Calculated properties

MgV4GaC2 (magnesium vanadium gallium carbide) (P-6m2, hexagonal) by r²SCAN -> V 3d orbital occupancy per atom 3.9, E_F-referenced center of mass of the occupied V 3d partial DOS -2.40 eV, Ga 4s orbital occupancy per atom 1.2, E_F-referenced center of mass of the occupied Ga 4s partial DOS -6.55 eV, Ga 4p orbital occupancy per atom 2.3, E_F-referenced center of mass of the occupied Ga 4p partial DOS -3.44 eV
Rh3PtGe4 (rhodium platinum germanide) (Pm, monoclinic) by r²SCAN -> Rh 4d orbital occupancy per atom 8.4, E_F-referenced center of mass of the occupied Rh 4d partial DOS -2.75 eV, Pt 5d orbital occupancy per atom 8.9, E_F-referenced center of mass of the occupied Pt 5d partial DOS -3.92 eV, Ge 4s orbital occupancy per atom 1.4, E_F-referenced center of mass of the occupied Ge 4s partial DOS -9.05 eV